DFT results

- LaPdCuSi2 (space group I-4m2, No. 119): r²SCAN (remark: metallic, and in good metals electrons carry most of the heat) Pugh ratio (K/G) 1.86, longitudinal speed of sound 5.52 km s⁻¹, sound velocity vT (shear mode) 3.09 km s⁻¹, mean sound speed 3.44 km s⁻¹, Debye characteristic temperature 392 K, κ_min 0.96 W/mK
- Sc2Rh5InB2 (space group P4/mbm, No. 127): r²SCAN ħω_p 2.60 eV, Fermi velocity vF (rms) 3.83 ×10⁵ m/s, λ × ρ0 29.6 ×10⁻¹⁶ Ω m², plasma frequency along the direction where it is lowest 2.05 eV, highest plasma frequency ωp in any direction 3.45 eV, ρ0λ along the best axis 17.7 ×10⁻¹⁶ Ω m²
- BaZn2Al4 (space group Cmmm, No. 65): r²SCAN ħω_p 5.77 eV, Fermi velocity vF (rms) 8.14 ×10⁵ m/s, λ × ρ0 13.2 ×10⁻¹⁶ Ω m², plasma frequency along the direction where it is lowest 3.89 eV, highest plasma frequency ωp in any direction 6.61 eV, ρ0λ along the best axis 10.5 ×10⁻¹⁶ Ω m²
- Pd(001) on Al2SiO5(101) (andalusite structure): r2SCAN+rVV10 with HSE06 band edges Schottky barrier to the conduction band 3.55 eV
- Ca2Pd5In (space group I4/mmm, No. 139): r²SCAN shear modulus G 44.9 GPa, E 118 GPa, transverse contraction ratio 0.31, mass per unit volume 8.49 g/cm^3, bulk modulus −V(∂P/∂V) 104 GPa, A^U 0.54
- NaYIn2Br6 (space group R3, No. 146): LDA enthalpy of formation -1.56 eV per atom
- Ba2LaAlS5 (space group Cmc21, No. 36), at T = 300 K: r2SCAN+rVV10 lattice contribution to the thermal conductivity along a within one grain of size 100 nm 2.9 W/mK, intragrain lattice thermal conductivity along b for a grain size of 100 nm 0.78 W/mK, phonon thermal conductivity in the c direction inside one 100 nm grain 1.2 W/mK
- Ti2Te3 (space group P21/m, No. 11): r2SCAN+rVV10 shear modulus G 31.9 GPa, E 78.7 GPa, transverse contraction ratio 0.24, mass per unit volume 6.21 g/cm^3, bulk modulus −V(∂P/∂V) 49.4 GPa, A^U 0.23